| Crystal | Space group | System | Method | Result |
|---|---|---|---|---|
| ZrVC2 | P63/mmc | - | GGA-PBEsol | lowest ω_opt(Γ) (< 0 if imaginary) 164.0 1/cm; basal-plane ρe-ph at 300 K 15.52 micro-ohm cm; phonon-limited resistivity along the c axis at 300 K 13.87 micro-ohm cm; λep 0.521; electronic MFP λe (T = 300 K) 6.074 nm |
| Co3Cu2AgSb6 | R-3 | - | PET-OMat-S (machine-learned potential) | lowest ω_opt(Γ) (< 0 if imaginary) 79.07 1/cm |
| Pb2Sn2Se2TeS | Cm | +0.8% strain applied along the [010] axis | PET-OMAD-S (machine-learned potential) | lowest ω_opt(Γ) (< 0 if imaginary) 26.43 1/cm |
| PdPtNi2 | P4/mmm | - | HSE06 | lowest ω_opt(Γ) (< 0 if imaginary) 129.1 1/cm |
| InAuSn | I4/mmm | - | MACE-MPA-0 (machine-learned potential) | lowest ω_opt(Γ) (< 0 if imaginary) 21.38 1/cm |
| FrBrCl | C2/m | - | GGA-PBEsol | lowest ω_opt(Γ) (< 0 if imaginary) 17.35 1/cm; relative permittivity εr (electronic contribution, averaged over directions) 3.377; directionally averaged long-wavelength refractive index 1.838 |
| MgAgZn2 | P4/mmm | - | r²SCAN | lowest ω_opt(Γ) (< 0 if imaginary) 100.5 1/cm |
| WTi3SSe7 | P3m1 | with the lattice vectors of WMo3SSe7 | r2SCAN+D3(BJ) | lowest ω_opt(Γ) (< 0 if imaginary) 14.78 1/cm |
| MgNbVO2F8 | Cm | +1.2% strain applied along the [100] axis | rVV10 | lowest ω_opt(Γ) (< 0 if imaginary) 42.79 1/cm |
| Zr3Si3N8 | R-3m | - | vdW-DF3-opt2 | lowest ω_opt(Γ) (< 0 if imaginary) 118.5 1/cm |
| Si7C | Pmm2 | - | GGA-PBEsol | lowest ω_opt(Γ) (< 0 if imaginary) 122.0 1/cm |
| zinc silicon nitride | R3m | - | PET-MAD-S 1.6 (machine-learned potential) | lowest ω_opt(Γ) (< 0 if imaginary) 181.8 1/cm |
| L10 VPt | - | - | WC | lowest ω_opt(Γ) (< 0 if imaginary) 166.7 1/cm |
| CsLiOsO4 | I-4 | - | GGA-PBEsol | lowest ω_opt(Γ) (< 0 if imaginary) 64.12 1/cm |
| SrPdP | I41md | -1.5% uniaxial strain along [100], other dimensions held | r²SCAN | lowest ω_opt(Γ) (< 0 if imaginary) 103.0 1/cm |
| A15 Mo3Sn | Pm-3n | -2% biaxial strain in the (001) plane | r²SCAN | lowest ω_opt(Γ) (< 0 if imaginary) 104.2 1/cm |